Calculated properties

## CrTi3C2N2 in P-6m2
r2SCAN meta-GGA results
cell volume: 80.99 Å³
number of formula units Z: 1

## CuNOF4 in P21/m
r2SCAN+rVV10 results
cell volume: 164.9 Å³
number of formula units Z: 2
volume per atom: 11.78 Å³

## Fe2RbCl6 in C2
r2SCAN+U+rVV10 results
cell volume (Z = 4): 1109 Å³

## In2PBi in I-42d
DFT-LDA results
cell volume (Z = 4): 481.3 Å³